Calculated properties

## As1 Ga2 P1 (No. 156)
MACE-MPA-0 (machine-learned potential) results
conventional cell volume: 178.5 Å³
number of formula units Z: 2
volume per atom: 22.31 Å³

## S3 Se1 Sn2 (No. 156)
MACE-MPA-0+D3(BJ) (machine-learned potential) results
volume of the conventional unit cell: 140.0 Å³
number of formula units Z: 1

## Ga1 Ir1 Ru1 V1 (No. 216)
LDA results
cell volume (Z = 4): 210.2 Å³

## O2 Si1 (No. 87)
r²SCAN results
volume of the conventional unit cell (24 atoms): 225.6 Å³
volume per atom: 9.400 Å³

## Mo1 O4 Zn1 (No. 88)
r²SCAN results
volume of the conventional unit cell: 269.8 Å³
number of formula units Z: 4

## Al1 Mn1 Rh2 (No. 123)
LDA results
unit cell volume: 51.44 Å³
number of formula units Z: 1

## As8 Cd8 Ru1 Sb8 Sn7 (No. 1)
r2SCAN+rVV10 results
unit-cell volume (Z = 1): 971.8 Å³
volume per atom: 30.37 Å³

## MoTeO6 (P21/c)
r²SCAN results
volume of the conventional unit cell: 386.6 Å³
number of atoms in the cell: 32
volume per atom: 12.08 Å³